DFT results

r2SCAN predicts that tetragonal Cd₃CuRb₄F₁₂ in I4/mmm has a Cu magnetic moment of 0.78 μB. r2SCAN predicts that TiCo4Al in F-43m has a Ti magnetic moment of -0.65 μB and a Co magnetic moment of 1.63 μB. r2SCAN+rVV10 predicts that orthorhombic Pu₂K₂Cl₇ in Cmmm has a Pu magnetic moment of 5.14 μB. r2SCAN gives orthorhombic GaIrNi₁₄ in Amm2 an Ir magnetic moment of 0.42 μB.